Calculated properties

compound	symmetry	system	functional	result
monoclinic Sn2HgNa6	C2/m	-	DFT-PBEsol	density of electronic states g(E) within roughly 0.2 eV on either side of the Fermi level 0.169 states/eV per atom
cubic AlPdSb	F-43m	in the NiAlSb lattice	DFT-PBEsol	density of electronic states g(E) within roughly 0.2 eV on either side of the Fermi level 0.247 states/eV per atom; average Fermi velocity 7.775 10⁵ m/s
rhombohedral ScTi2N	R-3m	in the Ti2GaN lattice	r²SCAN+rVV10	density of electronic states g(E) within roughly 0.2 eV on either side of the Fermi level 0.840 states/eV per atom; average Fermi velocity 2.627 10⁵ m/s
trigonal SnSTe	P3m1	-	SCAN+rVV10	density of electronic states g(E) within roughly 0.2 eV on either side of the Fermi level 0.306 states/eV per atom; average Fermi velocity 4.018 10⁵ m/s; ΔE (vs. P2/m phase) 48.42 meV atom⁻¹